Calculated properties

| compound | symmetry | functional | average LO phonon energy [meV] |
|---|---|---|---|
| wurtzite CuI | - | r²SCAN+rVV10 and r²SCAN | 19 |
| BiTa$_{3}$(PO$_{4}$)$_{6}$ | R3, rhombohedral | DFT (r2SCAN) | 80 |
| Sm$_{2}$Ti$_{2}$O$_{5}$S$_{2}$ | I4/mmm, tetragonal | DFT (r2SCAN) | 66 |
| Sr-Ca-Bi compound SrCa$_{2}$Bi$_{2}$ | P$\bar{3}$m1, trigonal | r²SCAN+rVV10 and r²SCAN | 18 |
| C$_{4}$H$_{5}$LiO$_{6}$ | P2$_{1}$, monoclinic | r²SCAN+rVV10 and r²SCAN | 61 |
| sodium zinc arsenide NaZnAs | P4/nmm, tetragonal | DFT (r2SCAN) | 26 |
| Li$_{3}$SbS$_{3}$ | Pna2$_{1}$, orthorhombic | DFT (r2SCAN) | 39 |
| BSeF | R3m, rhombohedral | r²SCAN+rVV10 and r²SCAN | 80 |
| cadmium zinc selenide Cd$_{3}$ZnSe$_{4}$ | P$\bar{4}$3m, cubic | r²SCAN+rVV10 and r²SCAN | 26 |
| Ca$_{3}$Sb$_{2}$Te$_{2}$S$_{4}$ | R$\bar{3}$m, rhombohedral | r²SCAN+rVV10 and r²SCAN | 25 |
| platinum indium oxide PtIn$_{8}$O$_{8}$ | Fm$\bar{3}$m, cubic | DFT (r2SCAN) | 57 |
| barium yttrium aluminum sulfide Ba$_{2}$YAlS$_{5}$ | Cmc2$_{1}$, orthorhombic | r²SCAN+rVV10 and r²SCAN | 33 |
| ScTaIr2Sb2 | Pmn21 | DFT (r2SCAN) | 28 |
| SrSiAs$_{2}$ | I$\bar{4}$2d, tetragonal | r²SCAN+rVV10 and r²SCAN | 20 |
| Ba4Ag4Si2Te9 | Pbam | r²SCAN+rVV10 and r²SCAN | 14 |
| SiTe2 | P21/c | r²SCAN+rVV10 and r²SCAN | 32 |
| Ba(C$_{2}$H$_{2}$O$_{4}$)(C$_{2}$O$_{4}$)·2H$_{2}$O | C2/c, monoclinic | r²SCAN+rVV10 and r²SCAN | 58 |
| lutetium copper sulfide LuCuS$_{2}$ | P3m1, trigonal | DFT (r2SCAN) | 33 |
| BaAuSF | Cmme | DFT (r2SCAN) | 26 |
| double perovskite Ba2MgUO6 | - | DFT (r2SCAN) | 52 |
| gallium telluride Ga$_{2}$Te$_{3}$ | I4$_{1}$md, tetragonal | r²SCAN+rVV10 and r²SCAN | 20 |